First-principles data

## Fe2PdPt6 in C2/m
r2SCAN results
cell volume per atom: 14.7 Å3/atom

## hcp Hf in No. 194
r2SCAN results
per-axis rms displacement of Hf atoms from equilibrium at 298 K: 0.072 Å

## CuHfKSe2Te in No. 11
r2SCAN+rVV10 results
N(EF) with SOC: 0.07 per eV per atom

## ordered Mg0.5Zn0.5InF3 in No. 225
HSE06 results
formation energy: -2.47 eV atom⁻¹